According to DFT-PBEsol, Be2Ge2PSb2As (P1) has a transverse speed of sound in a polycrystal of 3.070 km/s and an elastic Debye temperature of 364.0 K.

According to DFT-r2SCAN, ZnPd (Pmmn) has a transverse speed of sound in a polycrystal of 1.765 km/s and an elastic Debye temperature of 244.9 K.

At the DFT-r2SCAN level, CeRuAsO (P4/nmm) shows a transverse speed of sound in a polycrystal of 2.657 km/s and an elastic Debye temperature of 341.2 K.

At the DFT-r2SCAN level, As2S5 (Fdd2) shows a transverse speed of sound in a polycrystal of 1.438 km/s and an elastic Debye temperature of 151.8 K.

At the DFT (LDA) level, CdCu2SiSeTe3 (Cm) shows a transverse speed of sound in a polycrystal of 2.058 km/s and an elastic Debye temperature of 233.0 K.

At the DFT-PBEsol level, Fe4Eu3LaC4 (I4mm) shows a transverse speed of sound in a polycrystal of 2.220 km/s and an elastic Debye temperature of 291.4 K.

According to PET-OMAD-S (machine-learned potential), In5Al3Pd4 (P-43m) has a transverse speed of sound in a polycrystal of 1.787 km/s and an elastic Debye temperature of 221.9 K.

At the MACE-MPA-0 (machine-learned potential) level, GaCoRuTa (P-43m) shows a transverse speed of sound in a polycrystal of 2.791 km/s and an elastic Debye temperature of 386.8 K.

At the PET-OMat-S (machine-learned potential) level, In2Bi3SbTe2 (P1) shows a transverse speed of sound in a polycrystal of 1.296 km/s and an elastic Debye temperature of 132.0 K.

At the HSEsol level, Co2P2SeS (P21) shows a transverse speed of sound in a polycrystal of 4.867 km/s and an elastic Debye temperature of 672.5 K.

At the DFT-PBEsol level, Be5STe4 (Imm2) shows a transverse speed of sound in a polycrystal of 3.032 km/s and an elastic Debye temperature of 366.4 K.

At the DFT-r2SCAN level, Pt3CoCa2 (C2/m) shows a transverse speed of sound in a polycrystal of 2.256 km/s and an elastic Debye temperature of 286.4 K.

According to DFT-PBEsol, Mo2SiGe (Cmmm) has a transverse speed of sound in a polycrystal of 2.673 km/s and an elastic Debye temperature of 366.1 K.

At the DFT-PBEsol level, TiZrSi2 (Pmc21) shows a transverse speed of sound in a polycrystal of 4.406 km/s and an elastic Debye temperature of 576.8 K.

According to DFT-PBEsol, Zn3HgSSe3 (Cm) has a transverse speed of sound in a polycrystal of 2.039 km/s and an elastic Debye temperature of 239.5 K.

According to PET-OMat-S (machine-learned potential), HgCd3S3Te (Pc) has a transverse speed of sound in a polycrystal of 1.679 km/s and an elastic Debye temperature of 183.7 K.

According to DFT-PBEsol, TaNS (C2/m) (remark: doubtful: it relaxed to a cell whose proportions differ from the given one's by over 8%) has a transverse speed of sound in a polycrystal of 1.536 km/s and an elastic Debye temperature of 192.6 K.

According to DFT-r2SCAN, BaLi2HfSe3S (Cm) has a transverse speed of sound in a polycrystal of 1.749 km/s and an elastic Debye temperature of 195.4 K.

According to PET-OMat-S (machine-learned potential), Pt2CoNi3 (Pm) has a transverse speed of sound in a polycrystal of 2.527 km/s and an elastic Debye temperature of 361.6 K.

At the Stillinger-Weber (force field) level, Cd2Hg2SeSTe2 (Pm) shows a transverse speed of sound in a polycrystal of 1.704 km/s and an elastic Debye temperature of 183.1 K.

At the MACE-MPA-0 (machine-learned potential) level, BiGaTi3Zr3Sb (P-6) shows a transverse speed of sound in a polycrystal of 2.875 km/s and an elastic Debye temperature of 349.2 K.

According to DFT-r2SCAN, Co4Ti3 (I4/mmm) has a transverse speed of sound in a polycrystal of 3.589 km/s and an elastic Debye temperature of 502.5 K.

According to DFT-PBEsol, Sc2Cu2SO3 (Cm) has a transverse speed of sound in a polycrystal of 2.795 km/s and an elastic Debye temperature of 395.5 K.

At the PET-OMat-S (machine-learned potential) level, PtCuNi2Co (C2) shows a transverse speed of sound in a polycrystal of 2.551 km/s and an elastic Debye temperature of 370.9 K.